Simulation summary

According to r2SCAN+rVV10, Sc5VC4F4 [P3m1] has a magnetic moment of 0.0 μB/atom. According to r2SCAN+rVV10, BaPH [P21/m] has a density of 3.82 g/cm³, an energy above competing phases of -64 meV/atom and a cohesive energy of 3.63 eV/atom.